Cs$_2$U(BO$_3$)$_2$ (R$\bar{3}$m) by r2SCAN+U → zz component of the Cs electric-field-gradient tensor in its principal axis system 7.15 ×10²¹ V/m², Cs-site field-gradient asymmetry parameter 0.00, magnitude of C$_Q$(Cs) 0.593 MHz, highest Cs NQR frequency 0.127 MHz, zz component of the B electric-field-gradient tensor in its principal axis system 2.64 ×10²¹ V/m², B-site field-gradient asymmetry parameter 0.00